Computed values

LaSiO3F (P-62m) by SevenNet-l3i5 (machine-learned potential) → volume of the unit cell (18 atoms) 253.5 Å³, volume per atom 14.08 Å³
YCuSn2S4 (P2/m) by r2SCAN → volume of the unit cell 176.2 Å³, number of atoms in the cell 8
HfTiS2Se2 (C2/m) by r²SCAN+rVV10 → volume of the unit cell (12 atoms) 267.4 Å³, volume per atom 22.29 Å³
UNi2B2C (I4/mmm) by r2SCAN → volume of the unit cell (12 atoms) 129.2 Å³, volume per atom 10.77 Å³
GeSb2SeTe3 (Imm2) by PBE → volume of the unit cell (14 atoms) 457.7 Å³
Y2Rh3Si (R-3m) by OFR2 → volume of the unit cell (hexagonal axes, Z = 3) 304.6 Å³
Mg14WGa (Amm2) by PET-OMat-S (machine-learned potential) → volume of the unit cell 670.3 Å³, number of formula units Z 2
LiInO2 (I4_1/amd) by PET-OMAD-S (machine-learned potential) → volume of the unit cell 175.2 Å³, number of formula units Z 4
VSnPtS6 (Cm) by r²SCAN+D3(BJ) → volume of the unit cell (18 atoms) 359.0 Å³
K2CrAuF8 (Immm) by PBE+U → volume of the unit cell (Z = 2) 409.0 Å³
LaYS2 (P4/mmm) by SCAN → volume of the unit cell (4 atoms) 93.14 Å³, volume per atom 23.29 Å³
AuAlH4 (Cmmm) by rev-vdW-DF2 → volume of the unit cell (Z = 2) 133.5 Å³
FeB-type ZrGe by r2SCAN → volume of the unit cell 150.4 Å³, number of formula units Z 4, volume per atom 18.79 Å³
NaInO2 (R-3m) by HSEsol → volume of the unit cell (hexagonal axes) 145.1 Å³, number of formula units Z 3, volume per atom 12.09 Å³
Hf5Zn (Cmmm) by r2SCAN → volume of the unit cell (Z = 2) 249.0 Å³, volume per atom 20.75 Å³
WTe7O24 (R-3) by r2SCAN → volume of the unit cell (hexagonal axes) 1119 Å³, number of atoms in the cell 96
CaPbF6 (Fm-3m) by r2SCAN → volume of the unit cell (32 atoms) 644.8 Å³, volume per atom 20.15 Å³
KBiSSe (R3m) by PET-OMAD-S (machine-learned potential) → volume of the unit cell (hexagonal axes, 12 atoms) 338.1 Å³
ZrTiV4 (F-43m) by AM05 → volume of the unit cell 364.3 Å³, number of formula units Z 4, volume per atom 15.18 Å³
RuReCl6 (R3) by r²SCAN+rVV10 → volume of the unit cell (hexagonal axes, 24 atoms) 527.3 Å³, volume per atom 21.97 Å³
Ba4TeSeI2 (Cmmm) by PET-OMAD-S (machine-learned potential) → volume of the unit cell 617.2 Å³, number of atoms in the cell 16, volume per atom 38.57 Å³
Zr3Pd4Bi4 (I-42m) by r2SCAN → volume of the unit cell 534.4 Å³, number of formula units Z 2
GeSi3 (C2) by PBE → volume of the unit cell (16 atoms) 306.7 Å³
Sr2CaF6 (Immm) by optB88-vdW → volume of the unit cell 281.5 Å³, number of formula units Z 2
Mo4GaS8 (F-43m) by SevenNet-0 (machine-learned potential) → volume of the unit cell (Z = 4) 948.3 Å³
V3OF11 (P-1) by r²SCAN+U+rVV10 → volume of the unit cell (30 atoms) 363.6 Å³
GaAl3N3As (Cm) by SevenNet-0 (machine-learned potential) → volume of the unit cell (16 atoms) 220.0 Å³
SiC (P3m1) by HSE06 → volume of the unit cell 102.6 Å³, number of atoms in the cell 10, volume per atom 10.26 Å³
KTaO3 (R-3) by PBE → volume of the unit cell (hexagonal axes, Z = 6) 469.8 Å³
KSc4Te6 (Cmcm) by r²SCAN+rVV10 → volume of the unit cell (44 atoms) 1288 Å³
FeAu2Ni (P4/mmm) by EAM (force field) (remark: not the ground state) → volume of the unit cell (Z = 1) 56.48 Å³
La2NiRh (Amm2) by r2SCAN → volume of the unit cell 185.8 Å³, number of formula units Z 2, volume per atom 23.22 Å³